Calculations on K2NiF4-type Ca2SiO4 with r2SCAN yield a volume of the unit cell of 148.9 Å³ and a number of formula units Z of 2.
With optPBE-vdW, we obtain for hexagonal antiperovskite Ba3NSb (space group P63/mmc, no. 194) a volume of the unit cell of 335.4 Å³ and a number of formula units Z of 2.
With r2SCAN, we obtain for Mg4Ni3Rh (space group R-3m, no. 166) a volume of the unit cell (hexagonal axes, Z = 3) of 333.8 Å³.
With MEAM (force field), we obtain for Cr2Fe5Ni (space group I4/mmm, no. 139) a volume of the unit cell (Z = 2) of 187.7 Å³.
With PBEsol, we obtain for LiPd2Al4 (space group R-3m, no. 166) a volume of the unit cell (hexagonal axes) of 318.6 Å³ and a number of atoms in the cell of 21.
Calculations on MgAg2Sn (space group Fm-3m, no. 225) with PBE yield a volume of the unit cell (Z = 4) of 323.4 Å³.
Calculations on BiInSe2 (space group R-3m, no. 166) with HSE06 yield a volume of the unit cell (hexagonal axes, Z = 3) of 348.1 Å³.
Calculations on ordered Ga0.5Al0.5P0.5As0.5 (space group P3m1, no. 156) with BEEF-vdW yield a volume of the unit cell (4 atoms) of 89.42 Å³ and a volume per atom of 22.35 Å³.
With SevenNet-0 (machine-learned potential), we obtain for NaHf2ZrO6 (space group Cm, no. 8) a volume of the unit cell of 258.7 Å³ and a number of atoms in the cell of 20.
With r2SCAN, we obtain for BaRu2BGe2 (space group P4/mmm, no. 123) a volume of the unit cell of 110.9 Å³ and a number of atoms in the cell of 6.
With HSE06, we obtain for La2B (space group R-3m, no. 166) a volume of the unit cell (hexagonal axes) of 284.1 Å³, a number of atoms in the cell of 9 and a volume per atom of 31.57 Å³.
Calculations on FeSi15H14 (space group P3, no. 143) with r2SCAN yield a volume of the unit cell of 438.9 Å³ and a number of atoms in the cell of 30.
Calculations on Sr3InAlSi2 (space group Imm2) with r2SCAN yield a volume of the unit cell of 406.1 Å³, a number of formula units Z of 2 and a volume per atom of 29.01 Å³.
With PET-OMat-S (machine-learned potential), we obtain for InAl3BN5 (space group Cm) a volume of the unit cell (Z = 2) of 209.7 Å³ and a volume per atom of 10.49 Å³.
Calculations on WCoSi (space group Pnma, no. 62) with r2SCAN yield a volume of the unit cell of 148.2 Å³ and a number of formula units Z of 4.
With EAM (force field), we obtain for Co2AgAl (space group P3m1, no. 156) a volume of the unit cell of 56.09 Å³ and a number of formula units Z of 1.
Calculations on Rb2GeS3 (space group C2/m, no. 12) with r2SCAN yield a volume of the unit cell of 745.0 Å³ and a number of atoms in the cell of 24.
Calculations on NaLaNiWO6 (space group P21/m, no. 11) with r2SCAN+U yield a volume of the unit cell (Z = 2) of 238.4 Å³.
Calculations on ScZrAl4 (space group P63mc, no. 186) with r2SCAN yield a volume of the unit cell (12 atoms) of 212.8 Å³.
Calculations on Ba2Sr(BO3)2 (space group R-3m, no. 166) with r2SCAN yield a volume of the unit cell (hexagonal axes, Z = 3) of 494.7 Å³.
With r2SCAN+rVV10, we obtain for TlEuS2 (space group R-3m, no. 166) a volume of the unit cell (hexagonal axes, Z = 3) of 318.4 Å³ and a volume per atom of 26.53 Å³.
With LAK, we obtain for Cd3In2SiO8 (space group Cm, no. 8) a volume of the unit cell (Z = 2) of 381.9 Å³.
Calculations on SrAgAl (space group Pnnm, no. 58) with r2SCAN yield a volume of the unit cell of 605.8 Å³ and a number of atoms in the cell of 24.
Calculations on Pb2CdSSe2 (space group P-3m1, no. 164) with TPSSh yield a volume of the unit cell of 157.9 Å³ and a number of atoms in the cell of 6.